[DFT (LDA)] RbKNaP (P63mc): unit-cell volume (8 atoms) = 236.8 Å³, volume per atom = 29.60 Å³
[DFT-r2SCAN] IrCu8 (I4/mmm): unit-cell volume = 212.7 Å³, number of atoms in the cell = 18
[DFT-HSE06] Cu4SnSiS6 (Cm): unit-cell volume (24 atoms) = 459.1 Å³, volume per atom = 19.13 Å³
[DFT-r2SCAN] Sn5O(PO4)6 (R-3): unit-cell volume (hexagonal axes, Z = 3) = 1607 Å³
[DFT-PBEsol] NaCa2Ga4 (Immm): unit-cell volume (14 atoms) = 321.3 Å³
[DFT-PBEsol] MgBr2 (I-42d): unit-cell volume = 399.0 Å³, number of atoms in the cell = 12, volume per atom = 33.25 Å³
[DFT-PBE] PtAu (P4/mmm): unit-cell volume = 33.45 Å³, number of formula units Z = 1, volume per atom = 16.72 Å³
[DFT-r2SCAN] NaGe2N3 (Cc): unit-cell volume = 290.2 Å³, number of atoms in the cell = 24